At the r²SCAN level, BiCaKI$_6$ in P312, #149 (-0.8% biaxial strain in the (0001) plane) shows a strain perpendicular to the (0001) plane of 1.048 %.